a-Ta<sub>0.78</sub>Ti<sub>0.17</sub>Si<sub>0.05</sub>O<sub>2.39</sub>
functional: r²SCAN+rVV10
remark: a learned potential made the glass
isochoric specific heat capacity from harmonic phonons at 500 K: 0.391 J g⁻¹ K⁻¹
isochoric specific heat capacity from harmonic phonons at 600 K: 0.406 J g⁻¹ K⁻¹

a-Sn<sub>0.78</sub>Ge<sub>0.22</sub>O<sub>2</sub>
functional: r²SCAN+rVV10
remark: a learned potential made the glass
isochoric specific heat capacity from harmonic phonons at 100 K: 0.162 J g⁻¹ K⁻¹
isochoric specific heat capacity from harmonic phonons at 150 K: 0.243 J g⁻¹ K⁻¹
isochoric specific heat capacity from harmonic phonons at 200 K: 0.308 J g⁻¹ K⁻¹
isochoric specific heat capacity from harmonic phonons at 250 K: 0.357 J g⁻¹ K⁻¹
isochoric specific heat capacity from harmonic phonons at 300 K: 0.394 J g⁻¹ K⁻¹
isochoric specific heat capacity from harmonic phonons at 400 K: 0.442 J g⁻¹ K⁻¹

amorphous Mo<sub>38</sub>Ni<sub>10</sub>Ta<sub>52</sub> alloy
functional: DFT-r2SCAN
remark: a learned potential made the glass; some cells are partly ordered
isochoric specific heat capacity from harmonic phonons at 500 K: 0.180 J g⁻¹ K⁻¹
isochoric specific heat capacity from harmonic phonons at 600 K: 0.181 J g⁻¹ K⁻¹

a-Ge<sub>40</sub>Sb<sub>26</sub>Se<sub>20</sub>Te<sub>14</sub>
functional: r²SCAN+rVV10
remark: a learned potential made the glass
isochoric specific heat capacity from harmonic phonons at 100 K: 0.196 J g⁻¹ K⁻¹
isochoric specific heat capacity from harmonic phonons at 150 K: 0.228 J g⁻¹ K⁻¹
isochoric specific heat capacity from harmonic phonons at 200 K: 0.242 J g⁻¹ K⁻¹
isochoric specific heat capacity from harmonic phonons at 250 K: 0.250 J g⁻¹ K⁻¹
isochoric specific heat capacity from harmonic phonons at 300 K: 0.254 J g⁻¹ K⁻¹
isochoric specific heat capacity from harmonic phonons at 400 K: 0.258 J g⁻¹ K⁻¹

amorphous Si78La22 oxynitride with 16% N
functional: r²SCAN+rVV10
remark: a learned potential made the glass
isochoric specific heat capacity from harmonic phonons at 100 K: 0.206 J g⁻¹ K⁻¹
isochoric specific heat capacity from harmonic phonons at 150 K: 0.315 J g⁻¹ K⁻¹
isochoric specific heat capacity from harmonic phonons at 200 K: 0.404 J g⁻¹ K⁻¹
isochoric specific heat capacity from harmonic phonons at 250 K: 0.478 J g⁻¹ K⁻¹
isochoric specific heat capacity from harmonic phonons at 300 K: 0.540 J g⁻¹ K⁻¹
isochoric specific heat capacity from harmonic phonons at 400 K: 0.631 J g⁻¹ K⁻¹

a-Ga<sub>13</sub>Se<sub>18</sub>Te<sub>69</sub>
functional: r²SCAN+rVV10
remark: a learned potential made the glass
isochoric specific heat capacity from harmonic phonons at 100 K: 0.180 J g⁻¹ K⁻¹
isochoric specific heat capacity from harmonic phonons at 150 K: 0.201 J g⁻¹ K⁻¹
isochoric specific heat capacity from harmonic phonons at 200 K: 0.210 J g⁻¹ K⁻¹
isochoric specific heat capacity from harmonic phonons at 250 K: 0.215 J g⁻¹ K⁻¹
isochoric specific heat capacity from harmonic phonons at 300 K: 0.218 J g⁻¹ K⁻¹
isochoric specific heat capacity from harmonic phonons at 400 K: 0.220 J g⁻¹ K⁻¹

a-Hf<sub>0.79</sub>Zr<sub>0.11</sub>Lu<sub>0.1</sub>O<sub>1.95</sub>
functional: r²SCAN+rVV10
remark: a learned potential made the glass
isochoric specific heat capacity from harmonic phonons at 100 K: 0.120 J g⁻¹ K⁻¹
isochoric specific heat capacity from harmonic phonons at 150 K: 0.177 J g⁻¹ K⁻¹
isochoric specific heat capacity from harmonic phonons at 200 K: 0.223 J g⁻¹ K⁻¹
isochoric specific heat capacity from harmonic phonons at 250 K: 0.256 J g⁻¹ K⁻¹
isochoric specific heat capacity from harmonic phonons at 300 K: 0.281 J g⁻¹ K⁻¹
isochoric specific heat capacity from harmonic phonons at 400 K: 0.312 J g⁻¹ K⁻¹

a-As<sub>17</sub>Sb<sub>33</sub>Se<sub>50</sub>
functional: r²SCAN+rVV10
remark: a learned potential made the glass
isochoric specific heat capacity from harmonic phonons at 100 K: 0.203 J g⁻¹ K⁻¹
isochoric specific heat capacity from harmonic phonons at 150 K: 0.235 J g⁻¹ K⁻¹
isochoric specific heat capacity from harmonic phonons at 200 K: 0.249 J g⁻¹ K⁻¹
isochoric specific heat capacity from harmonic phonons at 250 K: 0.256 J g⁻¹ K⁻¹
isochoric specific heat capacity from harmonic phonons at 300 K: 0.260 J g⁻¹ K⁻¹
isochoric specific heat capacity from harmonic phonons at 400 K: 0.264 J g⁻¹ K⁻¹